Ca2Mg3Ga2 (C2/m) by r2SCAN => bare intraband plasma frequency ħω_p 4.27 eV, smallest principal value of unscreened ħω_p 3.58 eV, lowest bulk plasmon energy 11.49 eV, plasmonic figure of merit −ε′/ε″ at 633 nm 0.79, opaque-surface solar absorptance α_sol 31 %, visible transmittance T_vis at a film thickness of 10 nm 29 %
Pt2 Rh1 Y2 Zn3 Zr1 (Amm2) by r2SCAN => bare intraband plasma frequency ħω_p 3.50 eV, smallest principal value of unscreened ħω_p 2.74 eV, lowest bulk plasmon energy 13.98 eV, plasmonic figure of merit −ε′/ε″ at 633 nm 0.18, opaque-surface solar absorptance α_sol 40 %, visible transmittance T_vis at a film thickness of 10 nm 30 %
Sc2SbTe (R3m) by r2SCAN+rVV10 => bare intraband plasma frequency ħω_p 2.82 eV, smallest principal value of unscreened ħω_p 1.78 eV, lowest bulk plasmon energy 16.10 eV, interband threshold energy Eib 0.55 eV, opaque-surface solar absorptance α_sol 60 %, visible transmittance T_vis at a film thickness of 10 nm 32 %
intermetallic SrMg9In3 (C2/m) by r2SCAN => bare intraband plasma frequency ħω_p 4.86 eV, smallest principal value of unscreened ħω_p 4.14 eV, lowest bulk plasmon energy 10.95 eV, plasmonic figure of merit −ε′/ε″ at 633 nm 1.1, opaque-surface solar absorptance α_sol 21 %, visible transmittance T_vis at a film thickness of 10 nm 19 %
Pd4Cu3As2 (palladium copper arsenide) (P-3m1) by r2SCAN => bare intraband plasma frequency ħω_p 5.34 eV, smallest principal value of unscreened ħω_p 3.43 eV, lowest bulk plasmon energy 12.99 eV, plasmonic figure of merit −ε′/ε″ at 633 nm 0.16, opaque-surface solar absorptance α_sol 38 %, visible transmittance T_vis at a film thickness of 10 nm 29 %
N3 S2 Se1 Y6 (C2/m) by r2SCAN => bare intraband plasma frequency ħω_p 4.03 eV, smallest principal value of unscreened ħω_p 3.35 eV, lowest bulk plasmon energy 2.26 eV, extent of the optically clear region above the plasmon energy 0.00 eV, plasmonic figure of merit −ε′/ε″ at 633 nm 0.43, opaque-surface solar absorptance α_sol 56 %
Ca2PtCu3Al4 (P-4m2) by r2SCAN => bare intraband plasma frequency ħω_p 5.37 eV, smallest principal value of unscreened ħω_p 3.76 eV, lowest bulk plasmon energy 13.50 eV, plasmonic figure of merit −ε′/ε″ at 633 nm 0.99, opaque-surface solar absorptance α_sol 26 %, visible transmittance T_vis at a film thickness of 10 nm 36 %
Ca4Ga3Al (Pmm2) by r2SCAN => bare intraband plasma frequency ħω_p 4.09 eV, smallest principal value of unscreened ħω_p 2.24 eV, lowest bulk plasmon energy 12.27 eV, plasmonic figure of merit −ε′/ε″ at 633 nm 0.40, opaque-surface solar absorptance α_sol 40 %, visible transmittance T_vis at a film thickness of 10 nm 35 %
intermetallic MgTiCuIn (P4mm) by r2SCAN => bare intraband plasma frequency ħω_p 4.13 eV, smallest principal value of unscreened ħω_p 3.48 eV, lowest bulk plasmon energy 13.22 eV, opaque-surface solar absorptance α_sol 43 %, visible transmittance T_vis at a film thickness of 10 nm 18 %, width of the hyperbolic region 0.00 eV
ZrP2 (Pnma) by r2SCAN => bare intraband plasma frequency ħω_p 2.25 eV, smallest principal value of unscreened ħω_p 1.57 eV, lowest bulk plasmon energy 19.50 eV, opaque-surface solar absorptance α_sol 51 %, visible transmittance T_vis at a film thickness of 10 nm 23 %, width of the hyperbolic region 0.00 eV
intermetallic Hf3Rh2Au3 (P-62m) by r2SCAN => bare intraband plasma frequency ħω_p 3.54 eV, smallest principal value of unscreened ħω_p 3.04 eV, lowest bulk plasmon energy 12.66 eV, plasmonic figure of merit −ε′/ε″ at 633 nm 0.08, opaque-surface solar absorptance α_sol 43 %, visible transmittance T_vis at a film thickness of 10 nm 32 %
LiNi4Al3 (P4/mmm) by r2SCAN => bare intraband plasma frequency ħω_p 6.14 eV, lowest bulk plasmon energy 16.65 eV, plasmonic figure of merit −ε′/ε″ at 633 nm 0.47, opaque-surface solar absorptance α_sol 37 %, visible transmittance T_vis at a film thickness of 10 nm 40 %, width of the hyperbolic region 0.00 eV
Ba2AgIrO6 (Fm-3m) by r2SCAN => bare intraband plasma frequency ħω_p 2.85 eV, lowest bulk plasmon energy 3.30 eV, extent of the optically clear region above the plasmon energy 0.00 eV, opaque-surface solar absorptance α_sol 68 %, visible transmittance T_vis at a film thickness of 10 nm 60 %, average interband ε₂ between 800 and 2500 nm 4.9
Ba3SnN (barium tin nitride) (Pm-3m) by r2SCAN+rVV10 => bare intraband plasma frequency ħω_p 2.90 eV, lowest bulk plasmon energy 1.13 eV, extent of the optically clear region above the plasmon energy 0.00 eV, opaque-surface solar absorptance α_sol 65 %, visible transmittance T_vis at a film thickness of 10 nm 50 %, average interband ε₂ between 800 and 2500 nm 3.5
La2Pd3PtGe4 (P-4m2) by r2SCAN => bare intraband plasma frequency ħω_p 4.47 eV, smallest principal value of unscreened ħω_p 2.84 eV, lowest bulk plasmon energy 12.91 eV, plasmonic figure of merit −ε′/ε″ at 633 nm 0.22, opaque-surface solar absorptance α_sol 41 %, visible transmittance T_vis at a film thickness of 10 nm 36 %
intermetallic MgIr2Al (P4/mmm) by r2SCAN => bare intraband plasma frequency ħω_p 7.17 eV, lowest bulk plasmon energy 19.78 eV, opaque-surface solar absorptance α_sol 37 %, visible transmittance T_vis at a film thickness of 10 nm 33 %, width of the hyperbolic region 0.00 eV, average interband ε₂ between 800 and 2500 nm 6.2
intermetallic Ta2Nb3Al (Cmmm) by r2SCAN => bare intraband plasma frequency ħω_p 4.50 eV, smallest principal value of unscreened ħω_p 3.76 eV, lowest bulk plasmon energy 20.73 eV, plasmonic figure of merit −ε′/ε″ at 633 nm 0.26, opaque-surface solar absorptance α_sol 36 %, visible transmittance T_vis at a film thickness of 10 nm 20 %
intermetallic TiCu3Zn (Cmcm) by r2SCAN => bare intraband plasma frequency ħω_p 3.58 eV, smallest principal value of unscreened ħω_p 2.51 eV, lowest bulk plasmon energy 13.63 eV, opaque-surface solar absorptance α_sol 46 %, visible transmittance T_vis at a film thickness of 10 nm 30 %, width of the hyperbolic region 0.00 eV
ThTc2Si2 (I4/mmm) by r2SCAN => bare intraband plasma frequency ħω_p 4.43 eV, smallest principal value of unscreened ħω_p 4.06 eV, lowest bulk plasmon energy 6.37 eV, opaque-surface solar absorptance α_sol 47 %, visible transmittance T_vis at a film thickness of 10 nm 36 %, width of the hyperbolic region 0.00 eV
intermetallic Pd7Cu4Zn (P-3m1) by r2SCAN => bare intraband plasma frequency ħω_p 4.23 eV, smallest principal value of unscreened ħω_p 3.88 eV, plasmonic figure of merit −ε′/ε″ at 633 nm 0.50, opaque-surface solar absorptance α_sol 35 %, visible transmittance T_vis at a film thickness of 10 nm 27 %, width of the hyperbolic region 0.00 eV
CsCl-type HfPd by r2SCAN => bare intraband plasma frequency ħω_p 6.54 eV, lowest bulk plasmon energy 11.88 eV, plasmonic figure of merit −ε′/ε″ at 633 nm 1.0, opaque-surface solar absorptance α_sol 33 %, visible transmittance T_vis at a film thickness of 10 nm 48 %, average interband ε₂ between 800 and 2500 nm 28
LuCo3B2 (P6/mmm) by r2SCAN => bare intraband plasma frequency ħω_p 3.51 eV, smallest principal value of unscreened ħω_p 2.67 eV, lowest bulk plasmon energy 13.90 eV, plasmonic figure of merit −ε′/ε″ at 633 nm 0.11, opaque-surface solar absorptance α_sol 44 %, visible transmittance T_vis at a film thickness of 10 nm 28 %
YRh5Sb2 (Immm) by r2SCAN => bare intraband plasma frequency ħω_p 3.46 eV, smallest principal value of unscreened ħω_p 2.84 eV, lowest bulk plasmon energy 14.75 eV, plasmonic figure of merit −ε′/ε″ at 633 nm 0.16, opaque-surface solar absorptance α_sol 39 %, visible transmittance T_vis at a film thickness of 10 nm 20 %
Ti2Ni2Ir2GaAl (P-4m2) by r2SCAN => bare intraband plasma frequency ħω_p 2.02 eV, smallest principal value of unscreened ħω_p 1.86 eV, lowest bulk plasmon energy 19.69 eV, opaque-surface solar absorptance α_sol 45 %, visible transmittance T_vis at a film thickness of 10 nm 16 %, width of the hyperbolic region 0.00 eV
ordered In0.75Ga0.25 (Imm2) by r2SCAN => bare intraband plasma frequency ħω_p 9.32 eV, smallest principal value of unscreened ħω_p 8.75 eV, lowest bulk plasmon energy 11.47 eV, plasmonic figure of merit −ε′/ε″ at 633 nm 3.1, opaque-surface solar absorptance α_sol 9 %, visible transmittance T_vis at a film thickness of 10 nm 14 %
Sr2Ir4InGe3 (strontium iridium indium germanide) (P-4m2) by r2SCAN => bare intraband plasma frequency ħω_p 3.62 eV, smallest principal value of unscreened ħω_p 2.73 eV, lowest bulk plasmon energy 13.87 eV, plasmonic figure of merit −ε′/ε″ at 633 nm 0.11, opaque-surface solar absorptance α_sol 43 %, visible transmittance T_vis at a film thickness of 10 nm 26 %
CaAlGe (calcium aluminum germanide) (P-6m2) by r2SCAN => bare intraband plasma frequency ħω_p 2.44 eV, smallest principal value of unscreened ħω_p 1.73 eV, lowest bulk plasmon energy 13.58 eV, opaque-surface solar absorptance α_sol 54 %, visible transmittance T_vis at a film thickness of 10 nm 29 %, width of the hyperbolic region 0.00 eV
Al1 In1 Ni2 Pd2 Ti2 (P-4m2) by r2SCAN => bare intraband plasma frequency ħω_p 3.73 eV, smallest principal value of unscreened ħω_p 3.62 eV, lowest bulk plasmon energy 14.11 eV, opaque-surface solar absorptance α_sol 46 %, visible transmittance T_vis at a film thickness of 10 nm 25 %, width of the hyperbolic region 0.00 eV
LaAl2C2 (lanthanum aluminum carbide) (P-3m1) by r2SCAN => bare intraband plasma frequency ħω_p 4.49 eV, smallest principal value of unscreened ħω_p 1.29 eV, lowest bulk plasmon energy 15.63 eV, interband threshold energy Eib 1.22 eV, opaque-surface solar absorptance α_sol 56 %, visible transmittance T_vis at a film thickness of 10 nm 45 %
L12 Pt3Pb (Pm-3m) by r2SCAN => bare intraband plasma frequency ħω_p 2.15 eV, lowest bulk plasmon energy 21.84 eV, opaque-surface solar absorptance α_sol 42 %, visible transmittance T_vis at a film thickness of 10 nm 7 %, average interband ε₂ between 800 and 2500 nm 21
V4Ru5Si (P4/mmm) by r2SCAN => bare intraband plasma frequency ħω_p 4.25 eV, smallest principal value of unscreened ħω_p 2.53 eV, lowest bulk plasmon energy 16.92 eV, opaque-surface solar absorptance α_sol 39 %, visible transmittance T_vis at a film thickness of 10 nm 12 %, width of the hyperbolic region 0.00 eV
YNi4CuSn2 (R-3m) by r2SCAN => bare intraband plasma frequency ħω_p 4.66 eV, smallest principal value of unscreened ħω_p 3.31 eV, lowest bulk plasmon energy 13.83 eV, plasmonic figure of merit −ε′/ε″ at 633 nm 0.35, opaque-surface solar absorptance α_sol 37 %, visible transmittance T_vis at a film thickness of 10 nm 31 %